Computed values

formula	space group	method	V$_{zz}$(C) [×10²¹ V/m²]	η of the EFG at C
monoclinic Sc$_{6}$CP$_{3}$	P2$_{1}$/c, No. 14	DFT (r2SCAN)	0.56	0.91